First-principles data

Crystal, Space group, Theory, Result
BaAg2ZrTe4, Cmm2, PBEsol, volume of the conventional unit cell 523.5 Å³; number of atoms in the cell 16; volume per atom 32.72 Å³
CoAsS, P21/c, PBE, cell volume 178.9 Å³; number of atoms in the cell 12; volume per atom 14.91 Å³